r2SCAN meta-GGA run on PtCo2V2 (space group P4/mbm, no. 127) finished: interband ε2 (0.5 eV) = 51, interband ε2 (0.75 eV) = 55, interband ε2 (1 eV) = 50, interband ε2 (1.25 eV) = 41, interband ε2 (1.5 eV) = 42, interband ε2 (2 eV) = 41
r2SCAN meta-GGA run on Zn4Pt3Sr2 (space group Cmce, no. 64) finished: interband ε2 (0.5 eV) = 76, interband ε2 (0.75 eV) = 50, interband ε2 (1 eV) = 33, interband ε2 (1.25 eV) = 22, interband ε2 (1.5 eV) = 20, interband ε2 (2 eV) = 15
r2SCAN meta-GGA run on ordered Hf0.25Ti0.75Si (space group Pm, no. 6) finished: interband ε2 (0.5 eV) = 72, interband ε2 (0.75 eV) = 47, interband ε2 (1 eV) = 39, interband ε2 (1.25 eV) = 31, interband ε2 (1.5 eV) = 26, interband ε2 (2 eV) = 18
r2SCAN meta-GGA run on Pd2CeSi2 (space group I4/mmm, no. 139) finished: interband ε2 (0.5 eV) = 68, interband ε2 (0.75 eV) = 58, interband ε2 (1 eV) = 35, interband ε2 (1.25 eV) = 21, interband ε2 (1.5 eV) = 22, interband ε2 (2 eV) = 13
r2SCAN meta-GGA run on Co2La (space group P6/mmm, no. 191) finished: interband ε2 (0.5 eV) = 38, interband ε2 (0.75 eV) = 31, interband ε2 (1 eV) = 21, interband ε2 (1.25 eV) = 31, interband ε2 (1.5 eV) = 28, interband ε2 (2 eV) = 36
r2SCAN meta-GGA run on Sn4PtCa (space group P2_1/m, no. 11) finished: interband ε2 (0.5 eV) = 105, interband ε2 (0.75 eV) = 84, interband ε2 (1 eV) = 55, interband ε2 (1.25 eV) = 40, interband ε2 (1.5 eV) = 35, interband ε2 (2 eV) = 22
r2SCAN meta-GGA run on Ni5ZrB2 (space group Immm, no. 71) finished: interband ε2 (0.5 eV) = 70, interband ε2 (0.75 eV) = 66, interband ε2 (1 eV) = 62, interband ε2 (1.25 eV) = 40, interband ε2 (1.5 eV) = 35, interband ε2 (2 eV) = 26
r2SCAN meta-GGA run on Cu2RhCa2 (space group Immm, no. 71) finished: interband ε2 (3 eV) = 8.5, interband ε2 (5 eV) = 4.0
r2SCAN+rVV10 run on BaZrSe3 (barium zirconium selenide) (space group C222_1, no. 20) finished: interband ε2 (3 eV) = 6.2, interband ε2 (5 eV) = 7.9
r2SCAN meta-GGA run on In2Pd8La (space group C2/m, no. 12) finished: interband ε2 (0.5 eV) = 79, interband ε2 (0.75 eV) = 51, interband ε2 (1 eV) = 36, interband ε2 (1.25 eV) = 27, interband ε2 (1.5 eV) = 21, interband ε2 (2 eV) = 18
r2SCAN meta-GGA run on Ir4ScLa2Ge3 (space group P-4m2, no. 115) finished: interband ε2 (0.5 eV) = 39, interband ε2 (0.75 eV) = 30, interband ε2 (1 eV) = 26, interband ε2 (1.25 eV) = 17, interband ε2 (1.5 eV) = 14, interband ε2 (2 eV) = 13
r2SCAN meta-GGA run on Cu3MgCa2As4 (space group P-4m2, no. 115) finished: interband ε2 (0.5 eV) = 5.0, interband ε2 (0.75 eV) = 6.0, interband ε2 (1 eV) = 4.3, interband ε2 (1.25 eV) = 3.2, interband ε2 (1.5 eV) = 3.9, interband ε2 (2 eV) = 6.2
r2SCAN meta-GGA run on La2FeAuC (space group P4/mmm) finished: interband ε2 (0.5 eV) = 50, interband ε2 (0.75 eV) = 28, interband ε2 (1 eV) = 29, interband ε2 (1.25 eV) = 19, interband ε2 (1.5 eV) = 20, interband ε2 (2 eV) = 16
r2SCAN meta-GGA run on RhNiZr2 (space group Amm2, no. 38) finished: interband ε2 (3 eV) = 18, interband ε2 (5 eV) = 11
r2SCAN meta-GGA run on NbFeN (space group P4/nmm, no. 129) finished: interband ε2 (0.5 eV) = 32, interband ε2 (0.75 eV) = 25, interband ε2 (1 eV) = 19, interband ε2 (1.25 eV) = 20, interband ε2 (1.5 eV) = 25, interband ε2 (2 eV) = 18
r2SCAN meta-GGA run on La8InGa2 (space group Immm) finished: interband ε2 (0.5 eV) = 91, interband ε2 (0.75 eV) = 59, interband ε2 (1 eV) = 45, interband ε2 (1.25 eV) = 40, interband ε2 (1.5 eV) = 37, interband ε2 (2 eV) = 24